DFT results

| Formula | Symmetry | System | Method | Remark | Result |
|---|---|---|---|---|---|
| ZrMoN2 | Pnma | - | r2SCAN | - | volume-normalised absorption cross-section of a small spherical particle in water over 400–700 nm 8.9 μm²/μm³; volume-normalised absorption cross-section of a small spherical particle in water over 700–1350 nm 6.1 μm²/μm³ |
| LaPd2B2C | I4/mmm | - | r2SCAN | - | formation energy -0.58 eV per atom |
| CoNi2(0001) | P-3m1 | 12.0 Å film | r2SCAN | doubtful: it includes the strain energy of another functional's geometry | γ_surf 1.96 J/m² |
| La4IrTeS2 | P2/m | - | r2SCAN+rVV10 | - | DOS(EF) (with SOC) 0.62 per eV per atom |
| Rb6Au2H3Br | C2/m | - | r2SCAN+rVV10 | - | average Bader charge of Rb 0.78 e; average Bader charge of Au -0.77 e; average Bader charge of H -0.77 e; average Bader charge of Br -0.84 e |
| AcRuIrSi2 | I-4m2 | - | r2SCAN | - | formation energy -0.99 eV per atom |
| Ta4AuC2As | P-6m2 | -1.6% biaxial strain in the (0001) plane | optB86b-vdW | - | density of states within about 0.2 eV of the Fermi energy 0.428 states/eV per atom |
| HfTa4Mo5 | P4/mmm | - | r2SCAN | - | C11 338 GPa; C12 167 GPa; C13 158 GPa; C33 334 GPa; C44 48.2 GPa; C66 46.6 GPa |
| Na2PuBr6 | Pnnm | - | r2SCAN+U | - | total magnetic moment per atom 0.44 μB/atom |
| MnFe3Si4 | R3 | - | r2SCAN | - | average atomic basin volume of manganese from Bader analysis 10.2 Å3; average atomic basin volume of iron from Bader analysis 10.9 Å3; average atomic basin volume of silicon from Bader analysis 11.5 Å3 |
| a-Sc2O3/GaP stack | - | - | r2SCAN with hybrid band edges | a learned potential made the glass; this method failed its lab check | ΔEc (Sc2O3 minus GaP) 1.302 eV; ΔEv (barrier for holes from GaP into Sc2O3) 2.238 eV |
| Ca4In3Ge | Pmm2 | - | r2SCAN | - | spectral reflectance R(λ) at 450 nm 45 %; spectral reflectance R(λ) at 550 nm 52 %; spectral reflectance R(λ) at 633 nm 51 %; spectral reflectance R(λ) at 650 nm 53 % |
| Cs4Au7Sn2 | R-3m | - | r2SCAN | - | DOS(EF) (with SOC) 0.23 per eV per atom |
| NaErS2 | R-3m | N_S, in the growth that favours it most | r2SCAN with HSE06 band edges | - | formation energy for EF in the middle of the band gap 1.44 eV |
| EuPtSbO6 | P-31c | - | HSE06 | - | calculated smallest valence-to-conduction band separation at the same k-point 2.24 eV |
| InAlOTe2 | Cm | - | HSE06 | - | calculated band gap Eg 2.66 eV |